Calculated properties

Task: estimate the optB86b-vdW result for FeSi-type chromium monosilicide.
Answer: formation energy -0.26 eV/atom
As measured, CrSi (P213) has a formation enthalpy of -53.3 kJ/mol (298 K, Knudsen effusion mass spectrometry).

Q: What does r²SCAN+U give for SrMn7O12 (space group Im-3) (remark: without LO-TO splitting)?
A: The highest zone-center phonon is 579 cm-1.